DFT results

Crystal	Symmetry	Method	Remark	Result
MnPd<sub>4</sub>Cu<sub>3</sub>	Im-3m	r²SCAN	-	total spin moment 0.00 μB/formula unit
Bi2MgTe3I2	P-3m1	r2SCAN+rVV10	-	net magnetisation per formula unit 0.00 Bohr magnetons
NiAu	P4/nmm	HSEsol	doubtful: the cell isn't fully relaxed; other calculations of this phase find no net moment	total spin moment 0.91 μB/formula unit
WAlGe	Fdd2	r²SCAN	-	total magnetic moment 0.00 μB per formula unit
infinite-layer CaFeO<sub>2</sub>	P4/mmm	revPBE	other calculations of this phase find no net moment	magnetic moment 2.94 μB per formula unit
IrCo<sub>3</sub>	Imm2	PBEsol	-	total spin moment 5.04 μB/formula unit
BaPd<sub>4</sub>Ge<sub>4</sub>	P4/mbm	r²SCAN	-	net moment per formula unit 0.00 μB
chalcopyrite CuBSe<sub>2</sub>	-	r²SCAN	-	total spin moment 0.00 μB per formula unit
calcium copper ruthenate	Im-3	PBEsol	-	total spin moment 0.00 μB per formula unit
orthorhombic CuMgOF2	#58	r²SCAN	the magnetic order is undecided	net magnetic moment 0.00 μB/formula unit
CsNb<sub>4</sub>Br<sub>11</sub>	Pmma	r2SCAN+rVV10	-	total spin moment 0.00 μB per formula unit
KNaY<sub>2</sub>Zr<sub>2</sub>O<sub>8</sub>	P-42<sub>1</sub>m	r²SCAN	-	net moment per formula unit 0.00 μB
vanadium(III) iodide	C2/m	PBEsol	another spin order may be lower	magnetic moment per formula unit 2.0 μB
PrBi2O4Br	P4/mmm	PBEsol	other calculations of this phase find no net moment	total spin moment per formula unit 1.83 μB
Be<sub>4</sub>CN<sub>4</sub>	Cmcm	PBE	-	net magnetic moment 0.00 μB per formula unit
Ba<sub>2</sub>B<sub>3</sub>S<sub>6</sub>F	P-6c2	HSE06	-	magnetic moment per formula unit 0.00 μB